Simulation summary

formula	symmetry	theory	result
Ca$_2$Ag$_4$Zn$_3$Al	P-4m2	r²SCAN	distance to the convex hull 55 meV per atom; cohesive energy per atom 2.57 eV atom⁻¹; density of states at the Fermi energy 0.46 per eV per atom; unrenormalized Sommerfeld coefficient γ$_0$ 10.9 mJ/(mol K²); crystal density 6.02 g/cm3
YRuZn	Imma	r²SCAN	distance to the convex hull 2 meV per atom; cohesive energy per atom 4.35 eV atom⁻¹; density of states at the Fermi energy 0.62 per eV per atom; unrenormalized Sommerfeld coefficient γ$_0$ 4.38 mJ/(mol K²); crystal density 7.91 g/cm3
Mg$_2$MnPd$_3$	C2/m	r²SCAN	distance to the convex hull 21 meV per atom; cohesive energy per atom 3.80 eV atom⁻¹; density of states at the Fermi energy 0.31 per eV per atom; unrenormalized Sommerfeld coefficient γ$_0$ 4.38 mJ/(mol K²); crystal density 7.59 g/cm3
InSbTe2	R3m	r2SCAN+rVV10	distance to the convex hull 135 meV per atom; cohesive energy per atom 2.77 eV atom⁻¹; density of states at the Fermi energy 0.05 per eV per atom; unrenormalized Sommerfeld coefficient γ$_0$ 0.44 mJ/(mol K²); crystal density 6.24 g/cm3; ΔE$_f$ with SOC -0.146 eV atom⁻¹